cubic Mg3Y (Pm-3m) | r²SCAN | wavelength of the reflectance dip: 460 nm | reflectance at the dip: 42 %
Mg3AgAu12 (P4/mmm) | r²SCAN | cell volume per atom: 17 Å^3/atom
monoclinic CuO6ReSr2 (C2/m) | HSE06 | calculated minimum direct band gap: 1.07 eV | calculated E_gap with SO coupling: 0.96 eV | calculated direct band gap with SOC: 0.96 eV
orthorhombic NiSn (Pbam) | r²SCAN (remark: metallic, and in good metals electrons carry most of the heat) | K/G: 2.15 | longitudinal wave speed cL: 4.83 km/s | shear wave velocity: 2.59 km/s | average sound velocity: 2.89 km/s | characteristic Debye temperature Θ: 339 K | theoretical minimum κL: 0.86 W m⁻¹ K⁻¹
monoclinic Cl4F2Rb2Sn (C2/m) | r²SCAN | r2SCAN gap without SOC: 3.95 eV
trigonal Ag2S2Sr (P-3m1), negative charge carriers (e⁻) | r²SCAN + spin-orbit coupling | Seebeck coefficient (1e+18 cm⁻³ doping, 300 K): -290 μV/K | Seebeck coefficient (1e+19 cm⁻³ doping, 300 K): -119 μV/K | Seebeck coefficient (1e+20 cm⁻³ doping, 300 K): -33 μV/K
hexagonal Al2NiSi (P6_3/mmc) | MACE-MPA-0 (machine-learned potential) | minimum optical phonon frequency ω_min at the Γ point (imaginary modes negative): -92.88 1/cm
monoclinic Au2Pd2Sc (C2/m) | r²SCAN | electronic density of states at the Fermi level N(EF): 0.45 per eV per atom
glassy ZTO (Zn:Sn = 80:20) | r²SCAN with HSE06's shift (remark: a learned potential made the glass) | index of refraction (n) for 633 nm light: 2.076
monoclinic AgBi2ClS3 (P2_1/m) | r²SCAN + spin-orbit coupling (remark: The undoped crystal's own electrons and holes change the coefficient by 10 μV/K or more up to 10¹⁸ per cm³ at 600 K and up to 10¹⁹ at 900 K, and the second set's often at heavier doping and lower temperature too. Those values hang on the gap, and on giving electrons and holes the same relaxation time. r2SCAN usually makes a gap too narrow. HSE06 gives these bands a gap of 1.16 eV) | σ/τ (undoped, best-conducting axis, 600 K): 0.0087 ×10¹⁸ per Ω m s | σ/τ (undoped, best-conducting axis, 900 K): 0.19 ×10¹⁸ per Ω m s | undoped conductivity-to-relaxation-time ratio in the second most conductive principal direction at 600 K: 0.0056 ×10¹⁸ per Ω m s | undoped conductivity-to-relaxation-time ratio in the second most conductive principal direction at 900 K: 0.12 ×10¹⁸ per Ω m s | undoped σ/τ along the least conducting axis at 600 K: 0.0040 ×10¹⁸ per Ω m s | undoped σ/τ along the least conducting axis at 900 K: 0.079 ×10¹⁸ per Ω m s
cubic Ge8PdPt3 (Pm-3m) | GGA-PBEsol | density of states N(E) averaged over approximately EF ± 0.4 eV: 0.473 states/eV per atom
monoclinic CaCu2GeSnTe4 (Cm) | derived from perturbation theory for the dielectric response (r²SCAN) | largest principal refractive index: 4.60 | ⟨Z*⟩(Sn): 4.63 e
orthorhombic CsSe3TmZn (Cmcm), Tm antisite on the Zn site (Tm_Zn), defect formation energy minimized over growth conditions | r²SCAN+rVV10 with HSE06 band edges (remark: further charges may be stable) | defect formation energy at the valence band maximum (q = +1): -0.06 eV | defect formation energy at the valence band maximum (q = -1): 5.53 eV
glassy SiAlON (39.6 at.% Si, 2.5 at.% Al, 7.5 at.% O and 50.3 at.% N) | r²SCAN+rVV10 (remark: a learned potential made the glass) | mass density: 2.977 g/cc | tensile modulus: 227.059 GPa | avg. CN of cations: 4.024 | bond length (mean): 1.738 Å | formation energy E_f: -1.292 eV/atom
tetragonal AsGdORh (P4/nmm) | HSE06 | calculated electronic band gap: 0.0 eV
rhombohedral Cr4MgO8 (R-3m) | r²SCAN+U | electronic density of states at the Fermi level N(EF): 0.14 per eV per atom
triclinic C12H24MgO2 (P-1), (001) face, outermost layer H, subsurface H2C | r²SCAN+rVV10 | γ_surf: 0.6 J m-2
tetragonal Ba4O12Ta2TiZn (I4_1/amd) | HSE06 | calculated E_gap with SO coupling: 3.72 eV
tetragonal AgAu4Y5 (P4/mmm) | r²SCAN | yttrium 4d occupation number per atom: 2.1 | occupied Y 4d band centre relative to EF: -2.48 eV | silver 4d occupation number per atom: 9.7 | occupied Ag 4d band centre relative to EF: -5.21 eV | gold 5d occupation number per atom: 9.6 | occupied Au 5d band centre relative to EF: -5.05 eV
rhombohedral O12Sc6W (R-3), H at an interstitial site (H_i), defect formation energy minimized over growth conditions | r²SCAN with HSE06 band edges | defect formation energy E^f for a mid-gap Fermi level: 0.38 eV
orthorhombic AlGd3O6 (Cmc2_1) | r²SCAN and HSE06 | total (electronic + ionic) dielectric constant: 14
tetragonal Mn5O13Sr5 (P4/m) | r²SCAN+U | conduction-band effective mass parallel to the ab plane: 6.7 m_0 | electron effective mass along c: 0.30 m_0
MgInNpBr6 (P-31c) | r²SCAN+U | Np atomic magnetic moment μ(Np): 3.78 μ_B
Ti3PtO (I4/mcm) | r²SCAN | unscreened plasma energy of the conduction electrons: 3.08 eV | unscreened plasma energy (minimum over polarisation directions): 2.57 eV | ħω of the lowest plasmon: 9.09 eV | LSPR quality factor −ε′/ε″ (λ = 633 nm): 0.12 | solar absorptance αs (opaque): 43 % | luminous transmittance of a 10 nm thick film: 28 %
monoclinic CaMn4O12Y3 (Pm) | r²SCAN+U | Mn–O nearest-neighbor distance: 1.91 Å | Y–O nearest-neighbor distance: 2.25 Å | Ca–O nearest-neighbor distance: 2.30 Å
monoclinic Br2CdCl2Ga2 (C2/m) | r²SCAN+rVV10 | hull distance: 115 meV per atom | cohesive energy: 2.73 eV/atom | ρ: 4.14 g/cc
orthorhombic BiZr5 (Cmmm) | r²SCAN | B0: 94 GPa
Hf6IrAl2 (P-62m) | r²SCAN | plasma energy: 3.74 eV | root-mean-square Fermi velocity: 3.55 ×10⁵ m/s | resistivity–mean free path product (ρλ): 13.6 ×10⁻¹⁶ Ω m² | min. plasma freq.: 2.17 eV | max. plasma freq.: 5.71 eV | product of bulk resistivity and mean free path (ρ0λ) along the optimal axis: 6.73 ×10⁻¹⁶ Ω m²
monoclinic C6H8Ag5N3O11S2 (C2/m) | HSE06 | calculated minimum direct band gap: 3.41 eV | calculated E_gap with SO coupling: 3.35 eV
Al3Sc(111) coating on β-silicon nitride-structured Si3N4(10−10) | r²SCAN+rVV10 with HSE06 band edges | n-SBH: 3.13 eV
LiMgZr4N6 (Pmmm) | r²SCAN | ρph(300 K) along the best-conducting direction (r2SCAN): 34.37 micro-ohm cm | resistivity ratio of the least conductive to the most conductive direction at the r2SCAN level: 2.55 | ρph(77 K) from Ziman's formula with r2SCAN: 2.85 micro-ohm cm | phonon-limited temperature coefficient of resistivity α (300 K): 0.465 % per K | Drude momentum relaxation time at T = 300 K calculated with r²SCAN: 11.0 fs | plasma energy ħω_p (r2SCAN): 3.20 eV
Gd0.5Sc0.5AlO3 (Pnma), random mixed crystal | r²SCAN | average magnitude of the local Gd spin moment (atomic spheres): 6.84 μ_B